Compound & Space group & Functional & Remark & Result \\
\hline
F12Na6Ru & P-1 & r2SCAN shifted to the HSE06 gap & - & calculated absorption onset relative to the band gap 0.03 eV; threshold energy for direct absorption of 10 per micrometer 2.56 eV; absorption coefficient at 589 nm from direct transitions 0.00 per μm; limiting efficiency of a 0.5-micrometre-thick solar cell based on the direct absorption spectrum 12.3 % \\
Na2TbPuTe4 & P2/m & r2SCAN+rVV10 shifted to the HSE06 gap & 4f levels left out & calculated absorption onset relative to the band gap 0.07 eV; threshold energy for direct absorption of 10 per micrometer 2.55 eV; absorption coefficient at 589 nm from direct transitions 3.4 per μm; limiting efficiency of a 0.5-micrometre-thick solar cell based on the direct absorption spectrum 24.5 % \\
Sc$_2$Br$_3$ & C2/m & r2SCAN+rVV10 shifted to the HSE06 gap & - & calculated absorption onset relative to the band gap 0.17 eV; threshold energy for direct absorption of 10 per micrometer 1.49 eV; absorption coefficient at 589 nm from direct transitions 23 per μm; limiting efficiency of a 0.5-micrometre-thick solar cell based on the direct absorption spectrum 27.0 % \\
C$_{15}$H$_9$BrN$_2$O & P$\bar{1}$ & r2SCAN+rVV10 shifted to the HSE06 gap & - & calculated absorption onset relative to the band gap 0.05 eV; threshold energy for direct absorption of 10 per micrometer 3.07 eV; absorption coefficient at 589 nm from direct transitions 0.00 per μm; limiting efficiency of a 0.5-micrometre-thick solar cell based on the direct absorption spectrum 4.5 % \\
Ba$_2$BiI & R$\bar{3}$m & r2SCAN+rVV10 shifted to the HSE06 gap & - & calculated absorption onset relative to the band gap 0.12 eV; threshold energy for direct absorption of 10 per micrometer 2.01 eV; absorption coefficient at 589 nm from direct transitions 12 per μm; limiting efficiency of a 0.5-micrometre-thick solar cell based on the direct absorption spectrum 28.8 % \\
TlPuTiCl6 & C2/c & r2SCAN+U+rVV10 shifted to the HSE06 gap & - & calculated absorption onset relative to the band gap 0.00 eV; threshold energy for direct absorption of 10 per micrometer 1.68 eV; absorption coefficient at 589 nm from direct transitions 1.2 per μm; limiting efficiency of a 0.5-micrometre-thick solar cell based on the direct absorption spectrum 16.1 % \\
K2MgPu3O12 & P-1 & r2SCAN shifted to the HSE06 gap & - & calculated absorption onset relative to the band gap 0.00 eV; absorption coefficient at 589 nm from direct transitions 0.00 per μm; limiting efficiency of a 0.5-micrometre-thick solar cell based on the direct absorption spectrum 12.2 % \\
K$_2$Pb$_2$Se$_2$S & C2/m & r2SCAN+rVV10 shifted to the HSE06 gap & - & calculated absorption onset relative to the band gap 0.67 eV; threshold energy for direct absorption of 10 per micrometer 2.27 eV; limiting efficiency of a 0.5-micrometre-thick solar cell based on the direct absorption spectrum 17.2 % \\